Crystal & Symmetry & Theory & Result \\
\hline
Ba2 Ge3 Zn5 & P4mm & r2SCAN+rVV10 & unit cell volume 211.8 Å³; number of formula units Z 1; volume per atom 21.18 Å³ \\
Cs2 Ge3 Te8 Zn1 & P2$_{1}$2$_{1}$2$_{1}$ & optB86b-vdW & cell volume (Z = 4) 2004 Å³ \\